Calculated properties

[r2SCAN] ScCo3B2 (#191): absorption cross section per unit volume of a small sphere in water from 400 to 700 nm = 16 μm²/μm³, absorption cross section per unit volume of a small sphere in water from 700 to 1350 nm = 4.6 μm²/μm³
[r2SCAN] La3Ni2Si3 (#63): absorption cross section per unit volume of a small sphere in water from 400 to 700 nm = 15 μm²/μm³, absorption cross section per unit volume of a small sphere in water from 700 to 1350 nm = 6.3 μm²/μm³